Sc4In3S (Cmmm); r²SCAN; unit cell volume (16 atoms) 372.0 Å³
Ta4W3Al (Pmmm); PBEsol; unit cell volume (Z = 1) 132.2 Å³
Zn3Hg2Cd2Te7 (R3m); PET-OMat-S (machine-learned potential); unit cell volume (hexagonal axes) 1409 Å³; number of atoms in the cell 42
AgZr2 (I4/mmm); vdW-DF3-opt2; unit cell volume 125.5 Å³; number of atoms in the cell 6
AlPtTi6 (Pm-3); PET-MAD-S 1.6 (machine-learned potential); unit cell volume (8 atoms) 130.0 Å³; volume per atom 16.25 Å³
Fe7Re6 (R-3m); HSE06 (remark: doubtful); unit cell volume (hexagonal axes, 39 atoms) 513.5 Å³
Bi2YTe4 (R-3m); r2SCAN+rVV10; unit cell volume (hexagonal axes, Z = 3) 733.1 Å³
NiPd3Si2Ge2 (Pm); r²SCAN; unit cell volume 118.2 Å³; number of atoms in the cell 8